First-principles data

## Sn3Ge2Si7 (P3m1, #156)
PET-OMat-S (machine-learned potential) results
ΔEf: 0.13 eV per atom

## FeBr2·4H2O (P21/c)
r2SCAN+U+rVV10 results
average frequency weighted by the Fe partial VDOS: 176 cm⁻¹
average frequency weighted by the O partial VDOS: 391 cm⁻¹
average frequency weighted by the H partial VDOS: 1622 cm⁻¹
average frequency weighted by the Br partial VDOS: 90 cm⁻¹